Calculated properties

| compound | symmetry | system | method | remark | result |
|---|---|---|---|---|---|
| Ta3NbO10 | Cm | -0.8% biaxial strain in the (001) plane | PET-OMat-S+D3(BJ) (machine-learned potential) | - | strain energy per atom 2.570 meV atom⁻¹; mean in-plane normal stress in the tension-positive convention -3.551 GPa |
| RbNaBeBr4 | P21/m | - | r2SCAN+rVV10 | - | calculated direct gap E_g^dir 5.01 eV |
| Na3NbSe4 | P-43m | - | r2SCAN+rVV10 | - | EFG asymmetry (Se) 0.00 |
| Li4Sr3Ge2N6 | C2/m | - | r2SCAN + spin-orbit coupling | - | r2SCAN band gap with spin-orbit coupling 2.70 eV |
| Ba2GdNpO6 | Fm-3m | - | r2SCAN shifted to the HSE06 gap | - | photon energy at which the direct absorption coefficient reaches 10 μm⁻¹ 5.31 eV; coefficient of direct absorption for 589 nm light 0.00 per μm; ideal solar cell efficiency for a 0.5 μm thick absorber with direct absorption only 1.3 % |
| MnPtPd2 | P4/mmm | - | PBEsol | - | DOS within ~0.2 eV of E_F 1.026 states/eV per atom; mean carrier speed at the Fermi energy 3.255 10⁵ m/s; spin polarization near the Fermi level 14.76 %; arithmetic mean of the Voigt and Reuss shear moduli 81.38 GPa; VRH Young's modulus 215.1 GPa; C11 266.8 GPa |
| Na3Li3MgI8 | R-3m | - | r2SCAN+rVV10 | - | ΔH_f -1.37 eV atom⁻¹ |
| a-Ni0.66W0.34 | - | - | r²SCAN | a learned potential made the glass; some cells are partly ordered | density ρ 13.6 g/cm³ |